Computed values

Task: estimate the PBEsol result for tetragonal AlAgTa₂ in I4/mmm.
Answer: density of electronic states g(E) within roughly 0.2 eV on either side of the Fermi level 0.630 states/eV per atom, shear modulus (VRH average) 44.87 GPa, Young's modulus (Voigt–Reuss–Hill average) 123.9 GPa, C11 200.0 GPa, C12 193.6 GPa and C13 132.9 GPa

Q: What does r2SCAN+rVV10 give for CdGaSbTe in R3m (at 600 K)?
A: The size of cubic forces relative to harmonic forces in per cent for classical thermal motion is 28, the percentage contribution of four-phonon processes to the scattering of heat-carrying phonons is 33 and the coherence contribution to lattice thermal conductivity in percent is 3.

Q: What does r²SCAN give for Zn3B7O13Cl in F-43c?
A: The average Bader volume of Zn is 10.4 Å3, the average Bader volume of B is 1.1 Å3, the average Bader volume of O is 11.5 Å3 and the average Bader volume of Cl is 28.9 Å3.

Q: What does r²SCAN give for monoclinic Mn₃Tl₂S₆ in C2/m?
A: The net spin moment is 1.00 μ_B/atom.

Q: What does r²SCAN give for tetragonal MgSm₂Ge₂ in P4/mbm?
A: The bulk modulus K is 75 GPa.

Task: estimate the r²SCAN result for Pd3Ga2S2 in R-3m.
Answer: formation energy from the elements -0.41 eV/atom

Q: What does r2SCAN+SOC give for electrons in the conduction band of β-GaS?
A: The maximum power factor divided by relaxation time at 300 K is 28 ×10¹⁰ W/(m K² s), the maximum power factor divided by relaxation time at 600 K is 55 ×10¹⁰ W/(m K² s) and the maximum power factor divided by relaxation time at 900 K is 81 ×10¹⁰ W/(m K² s).

Q: What does r2SCAN+rVV10 give for orthorhombic NpBaLiTe₃ in Cmcm?
A: The volume per atom is 33.3 A^3/atom.

Task: estimate the r²SCAN result for MgPdZn2Ga in Cmcm.
Answer: plasma frequency 6.22 eV, rms band velocity at the Fermi level 10.3 ×10⁵ m/s, interconnect figure of merit ρλ 13.5 ×10⁻¹⁶ Ω m², lowest plasma frequency ω_p 5.65 eV, largest principal value of ω_p 6.58 eV and product of bulk resistivity and mean free path (ρ_0λ) along the optimal axis 11.8 ×10⁻¹⁶ Ω m²

Q: What does r²SCAN give for tetragonal AgPt₆Rh in P4/mmm?
A: The average interband contribution to Im(ε) in the 800–2500 nm range is 76.

Q: What does r²SCAN give for the monoclinic Nb₂TiC₂ (131) surface in C2/c?
A: The vacuum work function is 3.93 eV.

Q: What does r2SCAN+rVV10 give for Cs2CoPd2Se4 in Fmmm?
A: The electron density-of-states effective mass is 2.2 mₑ, the effective density of states in the conduction band at 300 K is 7.9e+19 per cm³, the spacing of the two lowest conduction bands in the spin channel of the CBM is 0.03 eV, the m_h* (DOS) is 14 mₑ, the effective density of states for holes at T = 300 K is 1.3e+21 per cm³ and the splitting between the top valence band and the next same-spin band is 0.07 eV.

Task: estimate the r2SCAN+rVV10 with HSE06 band edges result for CuPN₂(110) covered by Cu₃PSe₄(010).
Answer: VBO (Cu₃PSe₄ relative to CuPN₂) 0.695 eV and CBO (Cu₃PSe₄ relative to CuPN₂) -1.52 eV

Q: What does r2SCAN+rVV10 with HSE06 band edges give for a vacancy on the selenium sublattice (V(Se)) in rhombohedral ScSiSe₃ in R3̄?
A: The number of unpaired electrons in the +2 charge state is 0.00, the number of unpaired electrons in the +1 charge state is 1 and the number of unpaired electrons in the 0 charge state is 0.00.

Q: What does r2SCAN+rVV10 give for V6O11 in P-1?
A: The largest atomic magnetic moment is 1.24 μ_B, the magnetization is 0.55 T, the spin polarization ratio at the Fermi energy (absolute value) is 100 % and the energy of the lowest non-ferromagnetic order relative to the ferromagnetic state is 13 meV per magnetic atom.

Q: What does r2SCAN with HSE06 band edges give for potassium incorporated on the barium sublattice (K(Ba)) in trigonal Bi₂BaO₆ in P3̄1m?
A: The zero-phonon transition energy for electron capture by the q = 0 defect is 1.87 eV, the reorganization energy for electron capture by the q = 0 defect is 0.97 eV, the average vibrational quantum for electron capture by a centre of charge 0 is 45 meV, the lower limit of the Huang-Rhys parameter for electron capture at q = 0 is 21.3, the classical nonradiative multiphonon (NMP) barrier for electron capture in charge state 0 is 0.21 eV and the luminescence peak if a centre of charge 0 captures an electron radiatively is 0.91 eV.

Task: estimate the r²SCAN result for tetragonal Nd₄Na₅Si₄O₁₆F in I4̄.
Answer: electron effective mass 0.53 mₑ

Q: What does r2SCAN+rVV10 give for monoclinic ordered Mg₀.₂₅Zn₀.₂₅Cd₀.₅S₀.₅Se₀.₅ in Pm?
A: The volume per atom is 24.5 A^3/atom.

Q: What does r²SCAN give for monoclinic Pt₂Y₆C in P2₁/c?
A: The distance between the nearest yttrium and carbon atoms is 2.44 Å and the distance between the nearest yttrium and platinum atoms is 2.83 Å.

Q: What does r²SCAN give for cubic Ta₂BaO₆ in Fm3̄m?
A: The net spin moment is 0.00 μ_B/atom.

Task: estimate the HSE06 result for a vacancy on the selenium sublattice (V(Se)) in monoclinic CdMg₂Se₃ in Cc (site 4a at 0.37 0.09 0.12).
Answer: transition level ε(0/+2) measured from the VBM 1.58 eV and transition level ε(0/+2) measured down from the CBM 1.30 eV

Q: What does r2SCAN+U give for monoclinic RaCrP₂O₈ in C2/m?
A: The magnetization is 0.14 T.

Q: What does HSE06 give for the tetragonal NiBa₂F₆ (001) surface in I4/mmm (half a layer of Ba termination above F, from the bulk band edges)?
A: The surface EA is 0.29 eV.

Q: What does r²SCAN give for PtGe3P2 in P1?
A: The electron effective mass is 0.22 mₑ.

Q: What does r²SCAN give for the (111) surface of Zn2Te3O8 in C2/c (ending in Te over ZnO3)?
A: The directionally averaged tensile surface stress is 0.1 N/m.

Q: What does r2SCAN+SOC give for orthorhombic SnGaZnSb₃ in Imm2 (remark: The undoped crystal's own electrons and holes change the coefficient by 10 μV/K or more up to 10¹⁹ per cm³ at 300 K, up to 10²⁰ at 600 K and up to 10²⁰ at 900 K, and the second set's often at heavier doping and lower temperature too. Those values, of which some even have their sign reversed, hang on the gap, and on giving electrons and holes the same relaxation time. r2SCAN can close a real gap)?
A: The undoped electrical conductivity over relaxation time at 300 K is 0.88 ×10¹⁸ per Ω m s, the undoped electrical conductivity over relaxation time at 600 K is 3.5 ×10¹⁸ per Ω m s and the undoped electrical conductivity over relaxation time at 900 K is 7.4 ×10¹⁸ per Ω m s.

Q: What does PBEsol give for cubic Au₆RhLi₄Ge₆ in Im3̄m?
A: The net spin moment is 0.00 μ_B/atom.

Q: What does r²SCAN give for tetragonal UCaSbO₂ in I4mm?
A: The principal EFG component V_zz at the Ca site is 0.32 ×10²¹ V/m², the asymmetry parameter of the electric field gradient at Ca is 0.24, the modulus of the calcium nuclear quadrupole coupling e²Qq/h is 0.319 MHz, the maximum calcium nuclear quadrupole resonance (NQR) frequency is 0.068 MHz, the principal EFG component V_zz at the Sb site is -30.8 ×10²¹ V/m² and the asymmetry parameter of the electric field gradient at Sb is 0.02.

Q: What does r2SCAN+SOC give for tetragonal PtRhCo₆ in P4/mmm?
A: The MAE density is -1.03 MJ/m³, the magnetic anisotropy energy (MAE) is -0.10 meV per magnetic atom and the spin magnetization is 1.60 T.

Q: What does HSE06, of the electrons alone, at long wavelengths give for monoclinic WBaNF₅ in P2₁?
A: The birefringence δ is 0.205 and the real part of the refractive index is 1.573.

Task: estimate the r2SCAN+rVV10 with HSE06 band edges result for AlSb(110) covered by YNiBi(110).
Answer: VBO (YNiBi relative to AlSb) 1.09 eV and CBO (YNiBi relative to AlSb) -0.25 eV

Q: What does r2SCAN+rVV10 give for R-3m GaGeTe(0001) on Pnma GeS(001)?
A: The ideal work of separation (W_sep) is 0.20 J/m^2, the shortest distance across the interface is 3.45 Å and the interface dipole is -0.15 eV.